When K on Ba's site in BaMg3(CO3)4 in R32 (in the growth that favours it most) is calculated with r²SCAN with HSE06 band edges (remark: further charges may be stable), the defect formation energy with EF halfway between the VBM and CBM is -1.66 eV.
We ran r²SCAN+rVV10 with HSE06 band edges on the strontium self-interstitial (Sr_i) in Sr3TeS2 in Immm (in the growth limit that most favours this defect) (remark: further charges may be stable) and found that its defect formation energy with EF halfway between the VBM and CBM is 1.61 eV.
We ran r²SCAN with HSE06 band edges on a substitutional carbon impurity at the oxygen site (CO) in silica in I-42d (in the growth limit that most favours this defect) and found that its defect formation energy with EF halfway between the VBM and CBM is 3.95 eV.
We ran r²SCAN+rVV10 with HSE06 band edges on a substitutional bromine impurity at the sulfur site (BrS) in Zn4P6S18 in C2/m (8j site at (0.08, 0.35, 0.34), most favorable growth conditions for the defect) and found that its defect formation energy with EF halfway between the VBM and CBM is 1.60 eV.
We ran r²SCAN with HSE06 band edges on the lanthanum self-interstitial (La_i) in scheelite lanthanum niobate (in the growth limit that most favours this defect) and found that its defect formation energy with EF halfway between the VBM and CBM is 3.17 eV.
We ran r²SCAN+rVV10 with HSE06 band edges on O on Sb's site in HgGa4Sb4Te in R3m (site 3a at 0 0 0.05, in the growth that favours it most) (remark: further charges may be stable) and found that its defect formation energy with EF halfway between the VBM and CBM is 2.35 eV.
We ran r²SCAN with HSE06 band edges on the copper self-interstitial (Cu_i) in CuYS2 in Pnma (in the growth limit that most favours this defect) and found that its defect formation energy with EF halfway between the VBM and CBM is 0.62 eV.
When O on Se's site in RhSbSe in P213 (in the growth that favours it most) is calculated with r²SCAN with HSE06 band edges, the defect formation energy with EF halfway between the VBM and CBM is 1.24 eV.
We ran r²SCAN with HSE06 band edges on a substitutional lithium impurity at the magnesium site (LiMg) in MgSr2BaSi2O8 in P-3m1 (in the growth limit that most favours this defect) (remark: further charges may be stable) and found that its defect formation energy with EF halfway between the VBM and CBM is -0.81 eV.
When a lutetium-on-sodium antisite defect (LuNa) in Na2LuMoO8P in Ibca (in the growth limit that most favours this defect) is calculated with r²SCAN with HSE06 band edges (remark: further charges may be stable), the defect formation energy with EF halfway between the VBM and CBM is -1.02 eV.
We ran r²SCAN with HSE06 band edges on a substitutional holmium impurity at the magnesium site (HoMg) in MgSnB2O6 in R-3 (in the growth limit that most favours this defect) and found that its defect formation energy with EF halfway between the VBM and CBM is 0.22 eV.
When Cl on O's site in SrCu2O4 in I41/a (in equilibrium with the phases into which the crystal would decompose) is calculated with r²SCAN with HSE06 band edges, the defect formation energy with EF halfway between the VBM and CBM is 2.06 eV.
We ran r²SCAN with HSE06 band edges on a substitutional fluorine impurity at the oxygen site (FO) in Cd2P6O17 in P21/c (4e (0.27, 0.01, 0.34), under optimal growth conditions for forming this defect) (remark: By its imaginary polar vibration the perfect crystal would distort at 0 K, and these numbers are for the undistorted form) and found that its defect formation energy with EF halfway between the VBM and CBM is 0.76 eV.
When the magnesium self-interstitial (Mg_i) in ZnMg2N2 in I4/mmm (in equilibrium with the competing phases the host would decompose into) is calculated with r²SCAN with HSE06 band edges (remark: further charges may be stable), the defect formation energy with EF halfway between the VBM and CBM is 3.59 eV.
We ran r²SCAN with HSE06 band edges on a substitutional silicon impurity at the phosphorus site (SiP) in RuP3 in P-1 (2i site, fractional coordinates 0.16, 0.78, 0.34, growth regime where this defect forms most readily) and found that its defect formation energy with EF halfway between the VBM and CBM is 0.45 eV.
When the platinum vacancy (VPt) in SnPtTe in Pca21 (in the growth limit that most favours this defect) is calculated with r²SCAN with HSE06 band edges, the defect formation energy with EF halfway between the VBM and CBM is 1.96 eV.
When a substitutional fluorine impurity at the sulfur site (FS) in Mg4Se3S in Pmn21 (in the growth limit that most favours this defect) is calculated with r²SCAN+rVV10 with HSE06 band edges, the defect formation energy with EF halfway between the VBM and CBM is 0.84 eV.
We ran r²SCAN with HSE06 band edges on the titanium vacancy (VTi) in LiNbO3-type magnesium titanate in R3c (in the growth limit that most favours this defect) (remark: further charges may be stable) and found that its defect formation energy with EF halfway between the VBM and CBM is 4.34 eV.
When a substitutional chlorine impurity at the oxygen site (ClO) in C11H10O3 in P21 (lattice site 2a (0.13 0.5 0.02), host decomposition products as atomic reservoirs) is calculated with r²SCAN+rVV10 with HSE06 band edges, the defect formation energy with EF halfway between the VBM and CBM is 0.37 eV.
When a substitutional oxygen impurity at the sulfur site (OS) in HfP2S6 in Fdd2 (16b (0.01 0.27 0.33), allowed μi giving the lowest defect E_form) is calculated with r²SCAN+rVV10 with HSE06 band edges, the defect formation energy with EF halfway between the VBM and CBM is 0.29 eV.
We ran r²SCAN with HSE06 band edges on the copper vacancy (VCu) in InCuSrS3 in P21/m (in the growth limit that most favours this defect) (remark: further charges may be stable) and found that its defect formation energy with EF halfway between the VBM and CBM is -0.22 eV.
When a tellurium-on-bismuth antisite defect (TeBi) in Bi6TeO12 in R-3 (in the growth limit that most favours this defect) is calculated with r²SCAN+rVV10 with HSE06 band edges, the defect formation energy with EF halfway between the VBM and CBM is 0.53 eV.
We ran r²SCAN with HSE06 band edges on a substitutional barium impurity at the potassium site (BaK) in potassium metaphosphate in P21/c (4e (0.31, 0.74, 0.9), under optimal growth conditions for forming this defect) and found that its defect formation energy with EF halfway between the VBM and CBM is 0.13 eV.
We ran r²SCAN+rVV10 with HSE06 band edges on a substitutional sulfur impurity at the arsenic site (SAs) in orthorhombic silicon diarsenide (4h site at (0.05, 0.89, 0.5), under the most favorable growth conditions for the defect) (remark: further charges may be stable) and found that its defect formation energy with EF halfway between the VBM and CBM is 1.06 eV.
We ran r²SCAN with HSE06 band edges on a hydrogen interstitial (H_i) in Lu2CaO4 in Pnma (in the growth limit that most favours this defect) (remark: further charges may be stable) and found that its defect formation energy with EF halfway between the VBM and CBM is 0.99 eV.
We ran r²SCAN+rVV10 with HSE06 band edges on a mercury-on-cadmium antisite defect (HgCd) in Cd2HgSe3 in Cc (Wyckoff position 4a at (0.5, 0.08, 0.5), chemical potentials most favourable to the defect) and found that its defect formation energy with EF halfway between the VBM and CBM is 0.05 eV.
We ran r²SCAN with HSE06 band edges on the gallium vacancy (VGa) in AlGaCu2O4 in P-3m1 (in the growth limit that most favours this defect) (remark: further charges may be stable) and found that its defect formation energy with EF halfway between the VBM and CBM is 2.75 eV.
When a substitutional lanthanum impurity at the silicon site (LaSi) in zinc-blende silicon carbide (in the growth limit that most favours this defect) is calculated with r²SCAN with HSE06 band edges, the defect formation energy with EF halfway between the VBM and CBM is 6.66 eV.
We ran r²SCAN+rVV10 with HSE06 band edges on interstitial Te in KLaTe2 in R-3m (in the growth that favours it most) (remark: further charges may be stable) and found that its defect formation energy with EF halfway between the VBM and CBM is 1.49 eV.
When Cr on Pd's site in PdGeO4 in C2/m (in equilibrium with the phases into which the crystal would decompose) is calculated with r²SCAN+rVV10 with HSE06 band edges, the defect formation energy with EF halfway between the VBM and CBM is 1.00 eV.
We ran r²SCAN with HSE06 band edges on F on O's site in AgCuAl2O4 in P-6m2 (site 2g at 0 0 0.18, in the growth that favours it most) (remark: further charges may be stable) and found that its defect formation energy with EF halfway between the VBM and CBM is 1.83 eV.
We ran r²SCAN with HSE06 band edges on Ag on Mg's site in AgMgGaF6 in P-31c (in the growth that favours it most) (remark: further charges may be stable) and found that its defect formation energy with EF halfway between the VBM and CBM is -0.15 eV.